Computed values

Formula & Space group & Case & Functional & Remark & Result \\
\hline
geikielite (magnesium titanate) & #148 & Cl dopant on an O site (ClO) & r²SCAN with HSE06 band edges & further charges may be stable & emission FWHM at 300 K for hole capture in charge state 0 0.67 eV \\
InGa$_3$O$_6$ & #2 & Mg dopant on an In site (MgIn) & r²SCAN with HSE06 band edges & further charges may be stable & photoluminescence linewidth at 300 K for recombination of a conduction-band electron with the defect in charge state 0 0.64 eV \\
okayamalite (Ca$_2$SiB$_2$O$_7$) & - & Ge dopant on a B site (GeB) & r²SCAN with HSE06 band edges & - & emission FWHM at 300 K for hole capture in charge state -1 0.87 eV \\
Al$_4$CO$_4$ (aluminum tetraoxycarbide) & #36 & N dopant on an O site (NO), 4a (0, 0.2, 0.84) & r²SCAN with HSE06 band edges & - & photoluminescence linewidth at 300 K for recombination of a conduction-band electron with the defect in charge state 0 0.66 eV \\
MgZnO2 & Pmc21 & Li on Zn's site & DFT-HSE06 & further charges may be stable & photoluminescence linewidth at 300 K for recombination of a conduction-band electron with the defect in charge state 0 0.66 eV \\
Sr$_2$ZnS$_3$ & #62 & Zn-on-S antisite (ZnS), Wyckoff site 4c, atomic coordinates 0.01, 0.25, 0.4 & r²SCAN with HSE06 band edges & - & photoluminescence linewidth at 300 K for recombination of a conduction-band electron with the defect in charge state +2 0.46 eV \\
Ag3SbSe2S2 & C2 & Sb on Ag's site, site 2a at 0 0 0 & r²SCAN+rVV10 with HSE06 band edges & further charges may be stable; From another starting structure this defect rearranged the whole cell, so a lower form exists, its energies are upper limits, and its levels may be wrong & photoluminescence linewidth at 300 K for recombination of a conduction-band electron with the defect in charge state +2 0.23 eV \\
Mg$_3$MoN$_4$ & #31 & Mo-site vacancy (VMo) & r²SCAN with HSE06 band edges & further charges may be stable & photoluminescence linewidth at 300 K for recombination of a conduction-band electron with the defect in charge state +2 0.51 eV \\
CaAl$_2$SiO$_6$ & #9 & Ca-site vacancy (VCa) & r²SCAN with HSE06 band edges & - & photoluminescence linewidth at 300 K for recombination of a conduction-band electron with the defect in charge state -1 0.80 eV \\
Ba(OH)Br (barium hydroxybromide) & #62 & Br interstitial ($\mathrm{Br_{i}}$) & r²SCAN with HSE06 band edges & - & photoluminescence linewidth at 300 K for recombination of a conduction-band electron with the defect in charge state 0 0.62 eV \\
SrBi$_2$O$_4$ & #12 & Cl dopant on an O site (ClO), 4i position, fractional coordinates 0.21, 0, 0.85 & r²SCAN+rVV10 with HSE06 band edges & further charges may be stable & emission FWHM at 300 K for hole capture in charge state -1 0.52 eV \\
Sr$_2$GaNbO$_6$ & #87 & F dopant on an O site (FO), Wyckoff position 8h (0.22, 0.28, 0) & r²SCAN with HSE06 band edges & further charges may be stable & emission FWHM at 300 K for hole capture in charge state 0 0.69 eV \\
BaMg$_3$TiN$_4$ & #8 & Nb dopant on a Ti site (NbTi) & r²SCAN with HSE06 band edges & further charges may be stable & emission FWHM at 300 K for hole capture in charge state 0 0.49 eV \\
ZrO$_2$ (zirconia) & #29 & Al dopant on a Zr site (AlZr) & r²SCAN with HSE06 band edges & further charges may be stable & photoluminescence linewidth at 300 K for recombination of a conduction-band electron with the defect in charge state 0 0.71 eV \\
Sr$_2$GaTaO$_6$ (strontium gallium tantalate) & #87 & Sr-site vacancy (VSr) & r²SCAN with HSE06 band edges & further charges may be stable & photoluminescence linewidth at 300 K for recombination of a conduction-band electron with the defect in charge state -1 0.70 eV \\
LiBO$_2$ (lithium metaborate) & #122 & Li-site vacancy (VLi) & r²SCAN with HSE06 band edges & - & photoluminescence linewidth at 300 K for recombination of a conduction-band electron with the defect in charge state 0 1.01 eV \\